Simulation summary

Compound; Space group; Functional; Result
Zr3Bi2N2; R-3m; r2SCAN; "unit cell volume (hexagonal axes) 406.4 Å³; number of formula units Z 3"
Cu5F8; C2/m; r2SCAN; "unit cell volume (26 atoms) 336.4 Å³; volume per atom 12.94 Å³"
Cd6MgSe3Te4; R3m; HSE06; unit cell volume (hexagonal axes, 42 atoms) 1355 Å³
Ir4Ru; I4/m; AM05; unit cell volume (Z = 2) 138.0 Å³
CaNb2N2; P-3m1; r2SCAN; "unit cell volume 68.85 Å³; number of atoms in the cell 5"
Y3MgH4; P4/mmm; PBE; unit cell volume (Z = 1) 126.2 Å³
PrMnPb; Pnma; PBE; "unit cell volume 308.6 Å³; number of atoms in the cell 12"
MgSc2ZrO; P4/mmm; MACE-MPA-0 (machine-learned potential); "unit cell volume 93.11 Å³; number of atoms in the cell 5"
Ga2Te3; Fmm2; rev-vdW-DF2; unit cell volume (Z = 4) 566.9 Å³
AgCu2Al; F-43m; PET-OMAD-S (machine-learned potential); "unit cell volume 215.2 Å³; number of atoms in the cell 16"
HfVW2O10; Cm; PBEsol; "unit cell volume 370.8 Å³; number of formula units Z 2"
SrEuAu4Sn4; P4mm; PET-OMat-S (machine-learned potential); "unit cell volume (Z = 1) 258.0 Å³; volume per atom 25.80 Å³"